Computed values

1. VRhGa2 (space group P4/mmm, no. 123): DFT-r2SCAN unit-cell volume (Z = 4) 224.0 Å³
2. Ti5Cu4As4 (space group I4/m, no. 87): DFT-r2SCAN unit-cell volume 375.4 Å³, number of atoms in the cell 26
3. YVO4 (space group Cmcm, no. 63): DFT-r2SCAN unit-cell volume 357.8 Å³, number of atoms in the cell 24, volume per atom 14.91 Å³
4. AgGaO2 (space group I-42d, no. 122): SevenNet-l3i5 (machine-learned potential) unit-cell volume (16 atoms) 226.7 Å³
5. YSc4CO4 (space group I4/m, no. 87): DFT-r2SCAN unit-cell volume 240.2 Å³, number of atoms in the cell 20
6. alpha-CuInSe2: DFT-PBEsol unit-cell volume (16 atoms) 386.2 Å³
7. Li2MnO2F (space group C2/m): r2SCAN+U unit-cell volume (Z = 2) 106.6 Å³
8. ordered Sn0.625Si0.375 (space group Amm2, no. 38): r2SCAN+SOC unit-cell volume 464.0 Å³, number of atoms in the cell 16
9. RhPtGe (space group F-43m, no. 216): DFT-r2SCAN unit-cell volume 190.3 Å³, number of formula units Z 4
10. HfFe5Sn2Ge2 (space group Cm, no. 8): DFT-PBE unit-cell volume 325.6 Å³, number of atoms in the cell 20
11. TlLaSe2 (space group R-3m, no. 166): r2SCANh unit-cell volume (hexagonal axes, Z = 3) 388.3 Å³
12. MgZn3S4 (space group Pmn21, no. 31): DFT-PBEsol unit-cell volume 320.3 Å³, number of formula units Z 2, volume per atom 20.02 Å³
13. CsSbO3 (space group R-3): HSE06+D3 unit-cell volume (hexagonal axes) 546.3 Å³, number of atoms in the cell 30
14. InB3P3As (space group Cm, no. 8): DFT-r2SCAN unit-cell volume (Z = 2) 246.6 Å³
15. LaCu2Ga2 (space group P4/nmm): DFT-r2SCAN unit-cell volume 183.2 Å³, number of atoms in the cell 10
16. VZn3 (space group Pm-3m): PET-OMat-S (machine-learned potential) unit-cell volume 56.08 Å³, number of atoms in the cell 4
17. InGa3P3Sb (space group P3m1, no. 156): DFT (LDA) unit-cell volume 184.7 Å³, number of formula units Z 1
18. Zn3MoO6 (space group R3, no. 146): DFT-r2SCAN unit-cell volume (hexagonal axes, 30 atoms) 323.4 Å³
19. Na2Ti2As2O (space group I4/mmm, no. 139): DFT-PBEsol unit-cell volume (14 atoms) 246.4 Å³
20. AlB2-type TaB2 (space group P6/mmm, no. 191): revTPSS unit-cell volume 27.06 Å³, number of formula units Z 1, volume per atom 9.020 Å³
21. Rb3Ru2Cl9 (space group P63/mmc, no. 194): r2SCAN+rVV10 unit-cell volume 710.9 Å³, number of formula units Z 2
22. Ho4Ga2AlSi2 (space group C2/m): DFT-r2SCAN unit-cell volume 385.6 Å³, number of formula units Z 2
23. UMg2Pt2 (space group I4/mmm, no. 139): DFT-r2SCAN unit-cell volume 189.3 Å³, number of atoms in the cell 10
24. Th2NbO5 (space group I4/m, no. 87): DFT-r2SCAN unit-cell volume (Z = 4) 463.4 Å³